First-principles data

- Na₃Cr₂VTe₆ (space group C2/m): r²SCAN+rVV10 Cr–Te nearest-neighbor distance 2.77 Å, V–Te nearest-neighbor distance 2.79 Å, Na–Te nearest-neighbor distance 3.16 Å
- La2Rh3PtSn4 (space group P-4m2): r²SCAN main component V_zz of the EFG tensor at La 4.15 ×10²¹ V/m², asymmetry parameter η of the La EFG tensor 0.01, modulus of the lanthanum nuclear quadrupole coupling e²Qq/h 20.7 MHz, highest ν_NQR(La) 4.43 MHz
- La2RhAu2 (space group C2/m): r²SCAN Rh–Au nearest-neighbor distance 2.75 Å, La–Rh nearest-neighbor distance 2.89 Å
- Al₄Sn₂TeS (space group I-4): r²SCAN (remark: doubtful) hole conductivity effective mass (directional harmonic mean) 0.513 m_0